Within r²SCAN, MoPdPt6 in No. 123 (remark: metallic, and in good metals electrons carry most of the heat) is found to have a ratio of bulk modulus to shear modulus of 2.84, a compressional wave velocity of 4.55 km s⁻¹, a vt of 2.23 km s⁻¹, an average acoustic velocity of 2.50 km s⁻¹, a Debye temperature of 301 K and a κph,min of 0.82 W/(m K). Within r²SCAN, Pd5Ag4 in No. 139 (remark: metallic, and in good metals electrons carry most of the heat) is found to have a ratio of bulk modulus to shear modulus of 3.11, a compressional wave velocity of 4.29 km s⁻¹, a vt of 2.04 km s⁻¹, an average acoustic velocity of 2.29 km s⁻¹, a Debye temperature of 272 K and a κph,min of 0.74 W/(m K). CuSn2Sb3 in Cc was studied in r²SCAN+rVV10 (remark: metallic, and in good metals electrons carry most of the heat), where its ratio of bulk modulus to shear modulus equals 2.17, its compressional wave velocity equals 3.76 km s⁻¹, its vt equals 2.01 km s⁻¹, its average acoustic velocity equals 2.25 km s⁻¹, its Debye temperature equals 212 K and its κph,min equals 0.44 W/(m K). C12H8BrCuN2 in No. 2 was studied in r²SCAN+rVV10, where its ratio of bulk modulus to shear modulus equals 1.98, its compressional wave velocity equals 2.91 km s⁻¹, its vt equals 1.60 km s⁻¹, its average acoustic velocity equals 1.78 km s⁻¹, its Debye temperature equals 235 K and its κph,min equals 0.67 W/(m K). BaYFe2O5 in No. 123 was studied in r²SCAN+U, where its ratio of bulk modulus to shear modulus equals 1.85, its compressional wave velocity equals 6.50 km s⁻¹, its vt equals 3.64 km s⁻¹, its average acoustic velocity equals 4.06 km s⁻¹, its Debye temperature equals 516 K and its κph,min equals 1.4 W/(m K). Within r²SCAN, Sc3Ir4Al8 in No. 225 (remark: metallic, and in good metals electrons carry most of the heat) is found to have a ratio of bulk modulus to shear modulus of 1.86, a compressional wave velocity of 5.89 km s⁻¹, a vt of 3.30 km s⁻¹, an average acoustic velocity of 3.67 km s⁻¹, a Debye temperature of 437 K and a κph,min of 1.1 W/(m K). Within r²SCAN, NaInSe2 in R-3m is found to have a ratio of bulk modulus to shear modulus of 1.62, a compressional wave velocity of 3.95 km s⁻¹, a vt of 2.30 km s⁻¹, an average acoustic velocity of 2.55 km s⁻¹, a Debye temperature of 263 K and a κph,min of 0.57 W/(m K). Within r²SCAN+U, NaCo2As3O10 in No. 2 is found to have a ratio of bulk modulus to shear modulus of 2.05, a compressional wave velocity of 5.23 km s⁻¹, a vt of 2.84 km s⁻¹, an average acoustic velocity of 3.17 km s⁻¹, a Debye temperature of 407 K and a κph,min of 1.1 W/(m K). Within r²SCAN, ZrRuAl5 in No. 123 (remark: metallic, and in good metals electrons carry most of the heat) is found to have a ratio of bulk modulus to shear modulus of 1.55, a compressional wave velocity of 7.01 km s⁻¹, a vt of 4.13 km s⁻¹, an average acoustic velocity of 4.57 km s⁻¹, a Debye temperature of 531 K and a κph,min of 1.3 W/(m K). Within r²SCAN, Pt5CuZn4 in P4/mmm (remark: metallic, and in good metals electrons carry most of the heat) is found to have a ratio of bulk modulus to shear modulus of 2.95, a compressional wave velocity of 4.35 km s⁻¹, a vt of 2.10 km s⁻¹, an average acoustic velocity of 2.36 km s⁻¹, a Debye temperature of 292 K and a κph,min of 0.82 W/(m K). Within r²SCAN, Zr4RhPt in I422 (remark: metallic, and in good metals electrons carry most of the heat) is found to have a ratio of bulk modulus to shear modulus of 6.25, a compressional wave velocity of 4.31 km s⁻¹, a vt of 1.56 km s⁻¹, an average acoustic velocity of 1.78 km s⁻¹, a Debye temperature of 195 K and a κph,min of 0.56 W/(m K). Within r²SCAN, Ho3(SeO3)4F in No. 186 is found to have a ratio of bulk modulus to shear modulus of 1.71, a compressional wave velocity of 4.37 km s⁻¹, a vt of 2.50 km s⁻¹, an average acoustic velocity of 2.78 km s⁻¹, a Debye temperature of 332 K and a κph,min of 0.84 W/(m K).